First-principles data

[r2SCAN+rVV10] SnRu6Mo12Se24 (tin ruthenium molybdenum selenide) (P-1, no. 2): unit cell volume (43 atoms) = 907.7 Å³
[DFT-PBEsol] SbVO4 (P4/nbm, no. 125): unit cell volume = 139.4 Å³, number of formula units Z = 2
[DFT-PBE] Zn2Hg2S3Se (R3m, no. 160): unit cell volume (hexagonal axes) = 581.7 Å³, number of atoms in the cell = 24
[DFT-r2SCAN] KAlO2 (potassium aluminum oxide) (Pna21, no. 33): unit cell volume (16 atoms) = 232.5 Å³, volume per atom = 14.53 Å³
[optB88-vdW] Rb2CuCl4 (rubidium copper chloride) (Cmce, no. 64): unit cell volume (Z = 4) = 785.4 Å³
[DFT-r2SCAN] Ti4CN3 (Pm-3m, no. 221): unit cell volume (Z = 1) = 76.96 Å³
[DFT-r2SCAN] Ca2MnPd9 intermetallic (P4/mmm, no. 123): unit cell volume (12 atoms) = 196.2 Å³
[DFT (LDA)] ScOBr (Pmmn): unit cell volume = 114.2 Å³, number of atoms in the cell = 6
[rSCAN] Mg3Zr4Al intermetallic (P4/mmm, no. 123): unit cell volume = 168.4 Å³, number of formula units Z = 1
[DFT-PBEsol] ScCoTe (scandium cobalt telluride) (F-43m, no. 216): unit cell volume (Z = 4) = 212.7 Å³
[PBE+U] TbFe2SnO6 (terbium iron tin oxide) (Amm2, no. 38): unit cell volume (Z = 2) = 265.6 Å³
[DFT-r2SCAN] LaMgNiN3 (I4mm): unit cell volume = 430.8 Å³, number of formula units Z = 4
[r2SCAN+rVV10] Co2NbMoS6 (C2/m): unit cell volume = 2602 Å³, number of atoms in the cell = 160
[optB88-vdW] Cd4SSeTe2 (P3m1): unit cell volume = 256.7 Å³, number of atoms in the cell = 8
[SevenNet-0 (machine-learned potential)] rock salt TaC (Fm-3m, no. 225): unit cell volume (Z = 4) = 90.19 Å³
[DFT-HSE06] CaTaO2N (Pna21, no. 33): unit cell volume (Z = 4) = 246.0 Å³, volume per atom = 12.30 Å³
[DFT-r2SCAN] ZrNb2Pd9 intermetallic (I4/mmm, no. 139): unit cell volume (24 atoms) = 373.0 Å³
[DFT-r2SCAN] Rh8Pd5Te5 (I4/m): unit cell volume (36 atoms) = 593.3 Å³
[HISS] MgYZn4 (Immm): unit cell volume (12 atoms) = 228.5 Å³
[DFT-r2SCAN] CaV4S8 (calcium vanadium sulfide) (Cm, no. 8): unit cell volume (26 atoms) = 535.3 Å³
[DFT (LDA)] In2S3 (indium sulfide) (C2/m, no. 12): unit cell volume = 444.0 Å³, number of formula units Z = 4
[DFT-PBEsol] Cu3Au-type TaIr3: unit cell volume = 58.65 Å³, number of formula units Z = 1
[DFT-r2SCAN] HgBe2Zn2STe4 (P1, no. 1): unit cell volume (Z = 2) = 503.6 Å³
[BEEF-vdW] Sc2Te3 (scandium telluride) (C2/c, no. 15): unit cell volume (Z = 4) = 616.7 Å³
[r2SCAN+D3(BJ)] InGa6Sb7 (indium gallium antimonide) (Imm2, no. 44): unit cell volume (28 atoms) = 818.7 Å³, volume per atom = 29.24 Å³
[r2SCAN+U+rVV10] VSCl2 (Imm2): unit cell volume = 184.6 Å³, number of atoms in the cell = 8
[PET-OMat-S (machine-learned potential)] SnSi3O8 (C2/m): unit cell volume = 217.5 Å³, number of formula units Z = 2, volume per atom = 9.063 Å³
[PBE+D3(BJ)] In2SbAsSeTe5 (Pm, no. 6): unit cell volume (10 atoms) = 286.8 Å³, volume per atom = 28.68 Å³
[vdW-DF-cx] CaLaIrPt (Amm2): unit cell volume = 181.8 Å³, number of formula units Z = 2
[DFT-PBE] DyReB2 (Pnma): unit cell volume (16 atoms) = 203.0 Å³
[DFT-PBEsol] Sn4PbMgSe6 (tin lead magnesium selenide) (C2/m, no. 12): unit cell volume (Z = 2) = 621.6 Å³
[DFT-PBEsol] Nb4CN3 (Fmm2, no. 42): unit cell volume = 344.7 Å³, number of formula units Z = 4